First-principles data

According to r2SCAN+rVV10, an Ag(001)/SnO2-terminated BaSnO3(001) stack has a vertical distance across the interface of 2.27 Å.
At the r2SCAN+rVV10 level, ordered Cs2.5Li0.5As (space group P6_3/mmc) shows a Cs 5p electron count per atom (filled states) of 5.9, a VBM-referenced center of mass of the occupied Cs 5p partial DOS of -10.01 eV, an As 4s electron count per atom (filled states) of 1.8, a VBM-referenced center of mass of the occupied As 4s partial DOS of -8.57 eV, an As 4p electron count per atom (filled states) of 4.8 and a VBM-referenced center of mass of the occupied As 4p partial DOS of -0.58 eV.
According to DD-r2SCANH with spin-orbit coupling, orthorhombic CaTa2O6 has a smallest vertical gap relative to the band gap Eg, both from DD-r2SCANH of 0.00 eV.
At the r²SCAN level, Sc3Si (space group Pnma) shows a Sc-3d N(EF) per eV per Sc atom of 0.63 and a Si-3p N(EF) per eV per Si atom of 0.083.
According to r²SCAN, Li2Nd2Ge3 (space group Cmcm) has a DOS(EF) of 0.17 per eV per atom.
According to PET-MAD-S 1.6 (machine-learned potential), BaCaMo2N2 (space group P-4m2) has a Hill shear modulus of 51.84 GPa, a Young's modulus (Voigt–Reuss–Hill average) of 132.4 GPa, an elastic stiffness c11 of 181.6 GPa, an elastic stiffness c12 of 75.23 GPa, an elastic stiffness c13 of 62.10 GPa and an elastic stiffness c33 of 140.0 GPa.
According to r²SCAN, Zr6In4C3H2 (space group P3m1) has a formation energy of -0.72 eV per atom.
At the r2SCAN + spin-orbit coupling level, ZrFe4In (space group F-43m) shows a μ_orb of Zr (spins ∥ a) of -0.020 Bohr magnetons and a μ_orb of Fe (spins ∥ a) of 0.047 Bohr magnetons.
According to r²SCAN, MgCu2Zn10 (space group Fmmm) has a DOS(EF) of 0.30 per eV per atom.
At the r²SCAN level, Y4ZnS2 (space group Cmcm) shows a magnitude of CQ(S) of 0.879 MHz and a highest S NQR frequency of 0.489 MHz.
According to r²SCAN, ScIr2Ga7 (space group I4/mmm) has an equilibrium crystal shape (ECS) elongation of 1, a flatness of the minimum-surface-energy crystal shape of 1.036, a dominant facet family's share of the equilibrium crystal shape (ECS) area of 28 %, a ⟨γ⟩_Wulff of 1.17 J/m2, a formation energy E_f of 5 nm NPs of -0.348 eV per atom and a sphericity of the equilibrium crystal shape of 0.96.
According to PBEsol+DMFT, CuSnZn2O4 (space group Imm2) (at 4 GPa) has a largest long-lived d-shell local moment in the paramagnetic state of 0.856 Bohr magnetons and a largest instantaneous d-shell magnetic moment of 0.951 Bohr magnetons.
At the r²SCAN level, ScCu4Si2 (space group P42/mnm) shows a volume of 13.5 Å^3/atom.
At the HSE06 + spin-orbit coupling level, electron transport in CsGeTaS5 (space group P-1) shows a thermopower at 900 K for a doping level of 1e+18 cm⁻³ of -640 μV K⁻¹, a thermopower at 900 K for a doping level of 1e+19 cm⁻³ of -442 μV K⁻¹, a thermopower at 900 K for a doping level of 1e+20 cm⁻³ of -245 μV K⁻¹ and a thermopower at 900 K for a doping level of 1e+21 cm⁻³ of -56 μV K⁻¹.
At the r2SCAN+rVV10 level, C24H16CoN10Se2 (space group P-1) shows an average Bader volume of Co of 9.3 Å³, an average Bader volume of C of 10.4 Å³, an average Bader volume of N of 13.3 Å³, an average Bader volume of H of 6.4 Å³ and an average Bader volume of Se of 41.1 Å³.
At the PBEsol level, Mg2ZnO3 (space group C2/c) shows a volume of 9.5 Å^3/atom.